First-principles data

## Ru2NiAl3 (P-3m1), at 7.5 GPa
PET-OMat-S (machine-learned potential) results
lowest zone-center optical phonon frequency (negative if imaginary): 193.1 cm-1

## BaHBrCl (No. 6), at a pressure of 1 GPa
r2SCAN meta-GGA results
lowest zone-center optical phonon frequency (negative if imaginary): 48.85 cm-1

## RbCdPO4 (I-4)
MACE-MPA-0+D3(BJ) (machine-learned potential) results
lowest zone-center optical phonon frequency (negative if imaginary): -32.21 cm-1

## Ta5V (No. 123), +3% uniaxial deformation along [110]
DFT (PBEsol) results
lowest zone-center optical phonon frequency (negative if imaginary): 52.91 cm-1

## Hf2CrMn3 (No. 166), +1.5% uniaxial deformation along [1-100]
MACE-MPA-0 (machine-learned potential) results
lowest zone-center optical phonon frequency (negative if imaginary): 127.8 cm-1

## Sb4AlNAs4 (No. 82), +1% uniaxial deformation along [110]
PET-OMAD-S (machine-learned potential) results
remark: doubtful: the cells may differ in a second way, such as a distortion that only some of them made, so their differences needn't come from the stated change
lowest zone-center optical phonon frequency (negative if imaginary): 52.23 cm-1

## Na2NbVS4 (No. 187)
DFT (PBEsol) results
lowest zone-center optical phonon frequency (negative if imaginary): 57.74 cm-1

## Rb2Sb2STe2Se (No. 1)
DFT (PBEsol) results
lowest zone-center optical phonon frequency (negative if imaginary): 23.85 cm-1

## SrHOI (No. 186), -3% equibiaxial strain in (0001), other strain components zero
DFT (PBEsol) results
lowest zone-center optical phonon frequency (negative if imaginary): 30.74 cm-1
average electronic part of the relative permittivity: 3.777
n_avg (long-wavelength limit, mean over directions): 1.943
birefringence (ne − no): -0.028

## MgRhCuGa (No. 47)
MACE-MPA-0 (machine-learned potential) results
lowest zone-center optical phonon frequency (negative if imaginary): 89.60 cm-1

## SiSSe (No. 46), ε_biax = +2% in the (010) plane
HSE06+D3 results
lowest zone-center optical phonon frequency (negative if imaginary): 47.05 cm-1

## CaGeCl4 (No. 12)
rVV10 results
lowest zone-center optical phonon frequency (negative if imaginary): -50.11 cm-1

## Ti6Cd2Cu (No. 69)
r2SCAN meta-GGA results
lowest zone-center optical phonon frequency (negative if imaginary): 86.04 cm-1

## CrB-type YGe (Cmcm), +1.6% biaxial strain in the (001) plane, other dimensions held
DFT (PBEsol) results
lowest zone-center optical phonon frequency (negative if imaginary): 102.4 cm-1

## O (No. 63)
r²SCAN+D3(BJ) results
lowest zone-center optical phonon frequency (negative if imaginary): 99.71 cm-1

## Ge2SSe (No. 141)
BEEF-vdW results
lowest zone-center optical phonon frequency (negative if imaginary): -137.3 cm-1

## Ca6PtAg (No. 38)
r2SCAN meta-GGA results
lowest zone-center optical phonon frequency (negative if imaginary): 56.80 cm-1

## rock-salt ZrC (Fm-3m), +2% uniaxial strain along [111]
rev-vdW-DF2 results
lowest zone-center optical phonon frequency (negative if imaginary): 412.0 cm-1

## IrO2 (P42/mnm)
rev-vdW-DF2 results
lowest zone-center optical phonon frequency (negative if imaginary): 182.9 cm-1

## In5GaSe3S3 (No. 156), +2.25% equibiaxial strain in (0001), other strain components zero
HSE06+D3(BJ) results
lowest zone-center optical phonon frequency (negative if imaginary): 17.47 cm-1

## NaPbIrH6 (No. 216)
r2SCAN meta-GGA results
lowest zone-center optical phonon frequency (negative if imaginary): 63.49 cm-1

## LiTaF6 (No. 12), constrained to the LiVF6 lattice
r2SCAN meta-GGA results
lowest zone-center optical phonon frequency (negative if imaginary): -66.76 cm-1
average electronic part of the relative permittivity: 2.178
n_avg (long-wavelength limit, mean over directions): 1.476

## PtGe2 (No. 58), +2.4% uniaxial deformation along [001]
r2SCAN meta-GGA results
lowest zone-center optical phonon frequency (negative if imaginary): 80.74 cm-1

## V5Mo2 (No. 139)
PET-OMAD-S (machine-learned potential) results
lowest zone-center optical phonon frequency (negative if imaginary): 53.00 cm-1